## Y3PbC in Pm-3m
r²SCAN results
volume of the unit cell: 118.2 Å³
number of atoms in the cell: 5
volume per atom: 23.65 Å³

## InB4P4Sb in Imm2
r²SCAN results
volume of the unit cell: 303.5 Å³
number of formula units Z: 2

## Sn4SSeTe2 in #166
B3LYP+SOC results
volume of the unit cell (hexagonal axes, 24 atoms): 744.5 Å³

## AgBSe2 in #33
r2SCAN+rVV10 results
volume of the unit cell: 305.4 Å³
number of atoms in the cell: 16

## ordered InAs0.5Sb0.5 in #160
GGA-PBE results
volume of the unit cell (hexagonal axes): 792.2 Å³
number of atoms in the cell: 24

## μ-Nb6Co7 in #166
GGA-PBEsol results
volume of the unit cell (hexagonal axes, Z = 3): 514.1 Å³

## Chevrel-phase Mo3Te4
GGA-PBEsol results
volume of the unit cell (hexagonal axes): 1039 Å³
number of atoms in the cell: 42

## BaRh8Ga6Bi2 in #129
r²SCAN results
volume of the unit cell: 589.6 Å³
number of atoms in the cell: 34
volume per atom: 17.34 Å³

## CrIr3 in Pm-3m
GGA-PBEsol results
volume of the unit cell: 53.95 Å³
number of formula units Z: 1

## RbSr2CoO4 in #63
r2SCAN+U results
volume of the unit cell (32 atoms): 558.4 Å³

## β-tin elemental silicon in #141
SCC-DFTB (tight binding) results
volume of the unit cell: 66.31 Å³
number of atoms in the cell: 4

## NaAgTlAlS4 in #82
PET-OMat-S (machine-learned potential) results
volume of the unit cell (16 atoms): 400.4 Å³
volume per atom: 25.02 Å³

## titanium diarsenide (TiAs2) in #12
r²SCAN results
volume of the unit cell (Z = 4): 209.6 Å³
volume per atom: 17.47 Å³

## CaCuAl in I4/mmm
LDA results
volume of the unit cell: 243.3 Å³
number of atoms in the cell: 12
volume per atom: 20.28 Å³

## AgInO(SO4) in #15
r²SCAN results
volume of the unit cell (Z = 4): 426.2 Å³

## calcium monoselenide (CaSe) in #221
WC results
volume of the unit cell: 46.64 Å³
number of atoms in the cell: 2